## monoclinic ScGeF7 (space group P21/m), n-type conduction
r²SCAN + SOC results
Seebeck coefficient at 300 K (doping 1e+18 per cm³): -635 μV/K
Seebeck coefficient at 300 K (doping 1e+19 per cm³): -437 μV/K
Seebeck coefficient at 300 K (doping 1e+20 per cm³): -240 μV/K
Seebeck coefficient at 300 K (doping 1e+21 per cm³): -62 μV/K

## trigonal Mg3Bi2, holes in the valence band
r²SCAN + SOC results
remark: The undoped crystal's own electrons and holes change the coefficient by 10 μV/K or more up to 10²⁰ per cm³ at 300 K, up to 10²⁰ at 600 K and up to 10²⁰ at 900 K, and the second set's often at heavier doping and lower temperature too. Those values, of which some even have their sign reversed, hang on the overlap, and on giving electrons and holes the same relaxation time. r2SCAN can close a real gap. HSE06 gives these bands no gap
Seebeck coefficient at 300 K (doping 1e+18 per cm³): -49 μV/K
Seebeck coefficient at 300 K (doping 1e+19 per cm³): -47 μV/K
Seebeck coefficient at 300 K (doping 1e+20 per cm³): -17 μV/K
Seebeck coefficient at 300 K (doping 1e+21 per cm³): 24 μV/K

## orthorhombic AuV2O6 (space group Ibam)
r²SCAN+U results
electrons per atom (filled shells, Au 5d): 9.1
band centre from the valence band top (filled shells, Au 5d): -3.83 eV
electrons per atom (filled shells, V 3d): 2.9
band centre from the valence band top (filled shells, V 3d): -4.69 eV
electrons per atom (filled shells, O 2p): 4.8
band centre from the valence band top (filled shells, O 2p): -3.95 eV

## triclinic ZrN2O5 (space group P-1)
r²SCAN+rVV10 results
energy of formation: -1.53 eV/atom

## glassy Ta–Bi–Ti–O (16.2 at.% Ta, 11 at.% Bi, 5.2 at.% Ti and 67.5 at.% O)
r²SCAN+rVV10 results
remark: a learned potential made the glass
density: 7.75 g/cm³

## LuCuSi (space group P63mc), +3% biaxial strain in the (0001) plane
GGA-PBEsol results
lowest optical phonon at the zone centre (negative if imaginary): 99.70 cm⁻¹

## C16H17N3O4 (space group P-1)
r²SCAN+rVV10 results
mean electron mass: 8.40 m_e

## trigonal Cr2UO6 (space group P-31m), at 600 kelvin
r²SCAN+U results
median free path (heat carriers): 38 nm
median speed (heat carriers): 3.3 km/s
median lifetime (heat carriers): 9.3 ps